According to r2SCAN+rVV10, SrTiO3(110) on top of InGaN2(100) [wurtzite (11-20)] has an interfacial work of separation of 1.58 J/m², a smallest cross-interface atomic separation of 1.90 Å and a dipole potential step across the interface of -1.16 eV. According to r2SCAN+rVV10, MnSb(10-10) on top of Au(110) has an interfacial work of separation of 1.86 J/m², a smallest cross-interface atomic separation of 2.69 Å and a work function difference (MnSb minus Au) of -0.394 eV. According to r2SCAN+rVV10, P63/mmc AlTi4N3(0001) on Pnma YF3(010) (remark: this method failed a lab check: work of separation) has an interfacial work of separation of 0.93 J/m². According to r2SCAN+rVV10, SnSe(010) (Cmcm) on top of MgB4(001) has an interfacial work of separation of 1.10 J/m², a smallest cross-interface atomic separation of 2.36 Å and a dipole potential step across the interface of 0.22 eV. According to r2SCAN+rVV10, CaS(100) on top of Bi2MoO6(110) has an interfacial work of separation of 0.666 J/m², a smallest cross-interface atomic separation of 2.28 Å and a dipole potential step across the interface of -0.270 eV. According to r2SCAN+rVV10, Sn(100) on YTaO4(010) (M′-fergusonite structure) (remark: this method failed a lab check: a work of adhesion's change between two substrates) has an interfacial work of separation of 0.39 J/m², a work of adhesion (capped at twice the metal surface energy) of 0.39 J/m² and a contact angle (CA) of 110 °. At the r2SCAN+rVV10 level, AlWO4(20-1) on top of AgAlSe2(101) shows an interfacial work of separation of 1.01 J/m², a smallest cross-interface atomic separation of 1.83 Å and a dipole potential step across the interface of -0.78 eV. At the r2SCAN+rVV10 level, VN(100) on top of PbBrF(001) (remark: this method failed a lab check: work of separation) shows an interfacial work of separation of 0.50 J/m². According to r2SCAN+rVV10, Cmcm YSi(001) on I4/mmm Sr2ZnN2(001), fit 2 (remark: this method failed a lab check: work of separation) has an interfacial work of separation of 0.950 J/m². At the r2SCAN+rVV10 level, ZnSiN2(010) on top of Y3TaO7(010) shows an interfacial work of separation of 1.56 J/m², a smallest cross-interface atomic separation of 1.64 Å and a dipole potential step across the interface of 0.60 eV. According to r2SCAN+rVV10, InAs(100) on top of La4O4Se3(100) has an interfacial work of separation of 0.571 J/m², a smallest cross-interface atomic separation of 2.25 Å and a dipole potential step across the interface of 1.15 eV. At the r2SCAN+rVV10 level, Sb2S3(101) on top of CuGaS2(110) shows an interfacial work of separation of 0.291 J/m², a smallest cross-interface atomic separation of 2.33 Å and a dipole potential step across the interface of -0.550 eV. According to r2SCAN+rVV10, LuIr2(100) on top of Zr3GeO8(001) (remark: this method failed a lab check: work of separation) has an interfacial work of separation of 2.79 J/m². At the r2SCAN+rVV10 level, F-43m AlSb(110) on I-42d CuGaSe2(110), fit 2 shows an interfacial work of separation of 0.632 J/m², a smallest cross-interface atomic separation of 2.43 Å and a dipole potential step across the interface of -0.290 eV. According to r2SCAN+rVV10, Fm-3m Rh2P(110) on F-43m YNiSb(110) (remark: this method failed a lab check: work of separation) has an interfacial work of separation of 2.44 J/m². According to r2SCAN+rVV10, Ti3Al(0001) on top of LaGa2(0001) has an interfacial work of separation of 3.30 J/m², a smallest cross-interface atomic separation of 2.57 Å and a work function difference (Ti3Al minus LaGa2) of 0.0412 eV.